Crystal; Space group; System; Functional; Remark; Result; observed
ZnSnSb2; I-42d; Sn 3d core level, reference: white tin, in space group 141; r2SCAN meta-GGA; -; "VBM-referenced binding energy (BE) 485.65 eV; core-level ΔEb 0.75 eV; core-level shift excluding final-state screening 0.35 eV; final-state contribution to the CLS 0.40 eV"; -
Pb3CdS2Se2; R3m; -2.25% biaxial strain in the (11-20) plane; HSE06 hybrid DFT; -; "calculated direct band gap 0.959 eV; E_strained − E_unstrained 7.388 meV atom⁻¹; mean in-plane stress σ∥ (positive = tensile) -2.030 GPa"; -
ZnGeP2; P-4m2; (001) biaxial strain, ε = +1%; MN12-SX; -; calculated direct band gap 0.708 eV; unstrained ZnGeP2 (chalcopyrite, I-42d): smallest direct gap = 2.37 eV (300 K, A transition, pseudodirect material)
Mg3ZrFe8; R3m; -; r²SCAN + SOC; -; "MAE per unit volume -0.22 MJ/m³; magnetic anisotropy energy (MAE) -0.030 meV per magnetic atom; magnetic polarization J (spin only) 1.21 T"; -
Sr2Ag2NpS5; C2/m; 237Np Mössbauer spectrum; r2SCAN meta-GGA; -; δIS (Np, rel. to NpAl2) 0.00 mm/s; -
Ti4Nb2HgB10O2; P-6m2; -; r2SCAN meta-GGA; -; "E_coh per atom 6.46 eV/atom; density of states at the Fermi energy 0.189 per eV per atom"; -
FrBa2Cr2F11; I4/mmm; -; HSE06 hybrid DFT; -; maximum absolute local magnetic moment on Cr (atomic-sphere integration) 2.41 Bohr magnetons; -
hexagonal La2O3; P-3m1; Si on La's site next to Zr on La's site; PBE0; -; binding energy (> 0 is attractive) for Si_La^{+} + Zr_La^{+} ⇌ (Si_La–Zr_La)^{2+} 0.26 eV; -
Hf3PAs; Cmcm; -; DFT (PBEsol); -; lowest optical-branch frequency at the BZ center (negative for an imaginary mode) 34.97 cm-1; -
CdAlBiTe; R3m; -; r2SCAN meta-GGA; -; maximum directional lattice thermal conductivity at room temperature from the Boltzmann transport equation with r2SCAN 7.09 W/m-K; -
amorphous Nb28.57O71.43 (at.%); -; lithium interstitial (Li_i), site-averaged; r2SCAN meta-GGA; "the same calculation in HSE06 failed its lab check; a learned potential made the glass"; (+/0) level relative to the valence band maximum 3.10 eV; -
Cu2FeAlO4; P-3m1; T/K = 600; r²SCAN+U; -; "phonon thermal conductivity in the a direction inside one 100 nm grain 7.3 W/m-K; b-axis lattice thermal conductivity of a single 100 nm grain 7.3 W/m-K; c-axis lattice thermal conductivity of a single 100 nm grain 9.5 W/m-K"; -
La2Co3RuP4; P-4m2; -; r2SCAN meta-GGA; -; "C_abs/V of a small sphere in water (400–700 nm) 16 μm²/μm³; C_abs/V of a small sphere in water (700–1350 nm) 5.5 μm²/μm³"; -
Cu4O(PO4)2; Pnma; -; r2SCAN meta-GGA; -; "energy above the convex hull 7 meV atom⁻¹; E_coh per atom 4.74 eV/atom; density ρ 4.49 g/cm³"; -
K on diamond(110); -; -; r²SCAN with HSE06 band edges; this method failed its lab check; "Schottky barrier Φn 3.64 eV; Schottky barrier Φp 1.65 eV"; -
MnRh2Ir8; C2/m; -; r2SCAN meta-GGA; -; calculated SOC-corrected band gap 0.00 eV; -
LiErW2O8; P2/c; T/K = 300; r2SCAN meta-GGA; -; "a-axis phonon thermal conductivity κph 2.3 W/m-K; lattice thermal conductivity along the b axis 1.2 W/m-K; κL,c 1.7 W/m-K"; -
Pr3NiGa10; Pmmm; -; r2SCAN meta-GGA; -; B0 84 GPa; -
Sr3MgIn; Cmcm; -; r2SCAN meta-GGA; -; "ωp 2.32 eV; vF,rms 3.35 ×10⁵ m/s; resistivity–mean free path product (ρλ) 34.2 ×10⁻¹⁶ Ω m²; smallest principal plasma frequency 2.17 eV; maximum plasma frequency 2.53 eV; ρ0λ along the best axis 31.8 ×10⁻¹⁶ Ω m²"; -
Cu2AlGaTe4; I-4; -; DFT (PBEsol); -; enthalpy of formation -0.27 eV/atom; -
PdAs; P63/mmc; -; r2SCAN meta-GGA; -; calculated energy band gap 0.00 eV; -
Zr6PtZn5; Immm; -; r2SCAN meta-GGA; -; "C44 57.1 GPa; C55 20.5 GPa; C66 59.0 GPa"; -
LaPrCr2O8; I-4m2; -; r²SCAN+U; -; "Cr–O nearest-neighbor distance 1.70 angstrom; La–O nearest-neighbor distance 2.46 angstrom; Pr–O nearest-neighbor distance 2.46 angstrom"; -
Y3RhPd2In2Sn; Amm2; -; r2SCAN meta-GGA; -; calculated SOC-corrected band gap 0.00 eV; -
wurtzite BeSe; -; conduction electrons; HSE06 + SOC; -; "S (300 K, doping 1e+18 cm⁻³) -537 uV/K; S (300 K, doping 1e+19 cm⁻³) -349 uV/K; S (300 K, doping 1e+20 cm⁻³) -202 uV/K; S (300 K, doping 1e+21 cm⁻³) -82 uV/K"; -
BaAu6Zn12; R-3m; -; r2SCAN meta-GGA; -; "Ba 5d contribution to N(EF) in states per eV per Ba atom 0.78; Au 5d contribution to N(EF) in states per eV per Au atom 0.041; Zn 3d contribution to N(EF) in states per eV per Zn atom 0.005"; -
α-BaZn2As2; -; potassium incorporated on the barium sublattice (K_Ba); HSE06 hybrid DFT; -; "(0/-) level relative to the valence band maximum 0.00 eV; (0/-) level's depth below the conduction band minimum 0.78 eV"; -
La8SnSb3Te4; R-3m; -; r²SCAN+rVV10; -; "Te 5s contribution to N(EF) in states per eV per Te atom 0.003; Te 5p contribution to N(EF) in states per eV per Te atom 0.064"; -
NpZnGe2; P4/mmm; -; r2SCAN meta-GGA; -; average formation energy E_f for a vacancy set 1.24 eV; -
CuGe2P3; Cc; -; r²SCAN+D3(BJ)-ATM; -; V/N 18.9 Å³ per atom; -
β-Li3N; -; -; r2SCAN meta-GGA; -; splitting of the top two valence bands 0.00 eV; -
Eu2Li2Te2HF; P21/m; 2 + 2 superlattice; DFT (PBEsol); -; "density ρ 6.109 g/cm³; mean nearest-neighbor separation 2.583 angstrom; lattice constant a 8.443 angstrom; b 4.214 angstrom; lattice constant c 9.062 angstrom; ∠(a, c) of the conventional cell 90.05 °"; -